DFT results

Calculations on Al2 As2 Ga1 P1 (Imm2) with PET-OMat-S (machine-learned potential) yield a unit cell volume (12 atoms) of 271.8 Å³.

Calculations on Rb3CaCu2F9 (P-3m1) with DFT (r2SCAN) yield a unit cell volume (Z = 1) of 220.8 Å³.

With PET-OMat-S (machine-learned potential), we obtain for Cr5 W1 (C2/m) a conventional cell volume (Z = 2) of 149.1 Å³.

Calculations on Cl9 Cs3 Fe2 (P63/mmc) with r2SCAN+U+rVV10 yield a conventional cell volume of 793.2 Å³, a number of atoms in the cell of 28 and a volume per atom of 28.33 Å³.